First-principles data

Within AM05, Nb2CGa MAX phase is found to have a unit cell volume (8 atoms) of 114.0 Å³.

CaPI (space group Fmmm) was studied in PET-OMat-S (machine-learned potential), where its cell volume (24 atoms) equals 740.1 Å³.

GeSnS2Te2 (space group P-3m1, No. 164) was studied in DFT (LDA), where its unit cell volume (6 atoms) equals 136.5 Å³.

C12H8AgAsF6N4S (space group P-1, No. 2) was studied in r2SCAN+rVV10, where its unit cell volume (66 atoms) equals 719.4 Å³ and its volume per atom equals 10.90 Å³.

Zn2AuHf (space group Fm-3m, No. 225) was studied in WC, where its cell volume equals 257.0 Å³, its number of atoms in the cell equals 16 and its volume per atom equals 16.06 Å³.

Ga2Se3 (space group C2/m, No. 12) was studied in r2SCAN+D3(BJ), where its unit cell volume equals 501.4 Å³, its number of formula units Z equals 4 and its volume per atom equals 25.07 Å³.

Ga3InSc5 (space group P63/mcm, No. 193) was studied in DFT-r2SCAN, where its unit cell volume equals 367.6 Å³ and its number of atoms in the cell equals 18.

Within DFT-r2SCAN, Pu2PdNaS4 (space group Cmcm, No. 63) is found to have a volume of the conventional unit cell (Z = 4) of 729.6 Å³.

AgSr2O3 (space group Immm, No. 71) was studied in DFT-r2SCAN, where its unit-cell volume (12 atoms) equals 187.9 Å³ and its volume per atom equals 15.66 Å³.

Within rVV10, WTiV2S8 (space group Pmm2, No. 25) is found to have a conventional cell volume of 221.8 Å³, a number of formula units Z of 1 and a volume per atom of 18.48 Å³.

Zn4Pt5Ni (space group P4/mmm, No. 123) was studied in rVV10, where its cell volume V equals 147.2 Å³ and its number of atoms in the cell equals 10.

NiAs-type BiPt was studied in DFT-r2SCAN, where its unit cell volume equals 92.19 Å³ and its number of formula units Z equals 2.

La2AlSi2 (space group Immm) was studied in r2SCAN+rVV10, where its unit cell volume equals 233.6 Å³ and its number of formula units Z equals 2.

Al3TiN4 (space group Pm-3m, No. 221) was studied in DFT-PBEsol, where its unit-cell volume (8 atoms) equals 69.31 Å³.

Within DFT-r2SCAN, Sc2CF2 (space group P-3m1, No. 164) is found to have a unit cell volume of 62.80 Å³ and a number of formula units Z of 1.

ZnCuCsTe2 (space group I-4m2, No. 119) was studied in DFT-HSE06, where its unit cell volume equals 305.9 Å³ and its number of formula units Z equals 2.

ordered Ta0.5Nb0.5 (space group Cmme, No. 67) was studied in r2SCAN+SOC, where its unit cell volume equals 144.3 Å³, its number of atoms in the cell equals 8 and its volume per atom equals 18.04 Å³.

Within CHGNet 0.3.0 (machine-learned potential), CoTe (space group P63/mmc, No. 194) is found to have a volume of the conventional unit cell of 70.12 Å³ and a number of atoms in the cell of 4.

In5AuTe8 (space group P-42m, No. 111) was studied in r2SCAN+rVV10, where its cell volume V (14 atoms) equals 486.2 Å³.

Within DFT-r2SCAN, Tl2TiF6 (space group R-3m) is found to have a cell volume V (hexagonal axes) of 1379 Å³ and a number of formula units Z of 9.

Within MACE-MPA-0 (machine-learned potential), face-centered cubic Pb is found to have a unit-cell volume (4 atoms) of 125.1 Å³.

CrMg2N3 (space group C2/c, No. 15) was studied in DFT-PBEsol, where its cell volume equals 262.5 Å³ and its number of atoms in the cell equals 24.

TiCoCa3O6 (space group R-3c, No. 167) was studied in CHGNet 0.3.0 (machine-learned potential), where its unit cell volume (hexagonal axes) equals 812.4 Å³ and its number of formula units Z equals 6.

Within MACE-MPA-0 (machine-learned potential), defect stannite ZnIn2Se4 (space group I-42m) is found to have a cell volume of 403.8 Å³, a number of formula units Z of 2 and a volume per atom of 28.84 Å³.

KCo2Se2 (space group I4/mmm) was studied in DFT-PBEsol, where its volume of the conventional unit cell equals 188.3 Å³ and its number of atoms in the cell equals 10.

Bi3Mg2CaLi3 (space group Imm2, No. 44) was studied in DFT-HSE06, where its unit-cell volume equals 500.0 Å³ and its number of atoms in the cell equals 18.

wittichenite Cu3BiS3 was studied in r2SCANh, where its volume of the conventional unit cell (Z = 4) equals 542.1 Å³ and its volume per atom equals 19.36 Å³.

Within DFT-r2SCAN, Pd4Sc3Ca (space group R-3m, No. 166) is found to have a volume of the unit cell (hexagonal axes, 24 atoms) of 451.0 Å³.

Within PET-MAD-S 1.6 (machine-learned potential), Cu4HF3 (space group Pm-3m) is found to have a cell volume of 85.14 Å³ and a number of atoms in the cell of 8.

AlCuGeSe4 (space group I-4, No. 82) was studied in r2SCANh, where its volume of the conventional unit cell (Z = 2) equals 326.6 Å³.

Within PBE+U, NiK2Si2O6 (space group Fdd2, No. 43) is found to have a unit cell volume (88 atoms) of 1338 Å³ and a volume per atom of 15.21 Å³.

Within r2SCAN+U, Sn2Fe3Ni3Li4O16 (space group Cm, No. 8) is found to have a volume of the conventional unit cell of 565.0 Å³ and a number of atoms in the cell of 56.